Computed values

## Pt6ScSb (P4/mmm, no. 123)
DFT-r2SCAN results
elastic stiffness constant C11: 283 GPa
elastic stiffness constant C12: 187 GPa
elastic stiffness constant C13: 178 GPa
elastic stiffness constant C33: 273 GPa
elastic stiffness constant C44: 71.9 GPa
elastic stiffness constant C66: 82.8 GPa

## Al(111)–LaOBr(001) interface
r2SCAN+rVV10 with HSE06 band edges results
electron injection barrier: 1.41 eV

## RuPtSr2O6 (C2/m, no. 12), at 600 K
DFT-r2SCAN results
lattice thermal conductivity (κl) along [100]: 2.0 W/m-K
b-direction phonon thermal conductivity kph: 2.8 W/m-K
lattice thermal conductivity along the c axis: 3.5 W/m-K

## AuRbCsSb (P2_1/m, no. 11)
r2SCAN+rVV10 results
average Bader charge of Cs: 0.72 e
average Bader charge of Rb: 0.73 e
average Bader charge of Au: -0.71 e
average Bader charge of Sb: -0.75 e

## GaIn5F8 (I-4, no. 82), CB electrons
r2SCAN + spin-orbit coupling results
Seebeck coefficient at 300 K and a carrier concentration of 1e+18 cm⁻³: -545 μV K⁻¹
Seebeck coefficient at 300 K and a carrier concentration of 1e+19 cm⁻³: -349 μV K⁻¹
Seebeck coefficient at 300 K and a carrier concentration of 1e+20 cm⁻³: -165 μV K⁻¹
Seebeck coefficient at 300 K and a carrier concentration of 1e+21 cm⁻³: -47 μV K⁻¹

## Al6AuLa2Si4 (R-3m, no. 166)
DFT-r2SCAN results
elastic stiffness constant C11: 156 GPa
elastic stiffness constant C12: 48.6 GPa
elastic stiffness constant C13: 52.0 GPa
elastic stiffness constant C33: 153 GPa
elastic stiffness constant C44: 49.2 GPa
elastic stiffness constant C14: 14.4 GPa

## Ag5LaBa2S6 (C2/m, no. 12), Zr replacing La
DFT-HSE06 results
remark: further charges may be stable
trap level Et − Ev (0/+): 1.75 eV
trap depth Ec − Et (0/+): 0.51 eV

## MgAgAsO4 (I-4, no. 82), Er replacing Ag
r2SCAN with HSE06 band edges results
number of unpaired electrons outside 4f shells in charge state +2: 0.00
number of unpaired electrons outside 4f shells in charge state +1: 1
number of unpaired electrons outside 4f shells in charge state 0: 0.00

## Sr4B2O8 (P-1, no. 2)
DFT-r2SCAN results
hole effective mass at 5 degrees from the crystallographic a direction: 9.8 m_0
hole eff. mass (5° from c): 24 m_0

## GaSr5Si2 (I4/mcm, no. 140)
DFT-r2SCAN results
Sr-4d N(EF) per eV per Sr atom: 0.27
Ga-4s N(EF) per eV per Ga atom: 0.004
Ga-4p N(EF) per eV per Ga atom: 0.78
Si-3p N(EF) per eV per Si atom: 0.58

## potassium hexafluorobromate (R-3m, no. 166), free holes
HSE06 + spin-orbit coupling results
max. power factor/τ (T = 300 K): 13 ×10¹⁰ W/(m K² s)
max. power factor/τ (T = 600 K): 22 ×10¹⁰ W/(m K² s)
max. power factor/τ (T = 900 K): 23 ×10¹⁰ W/(m K² s)

## GaZn2Rh6Hf3 (Immm, no. 71)
DFT-r2SCAN results
formation energy from the elements: -0.92 eV atom⁻¹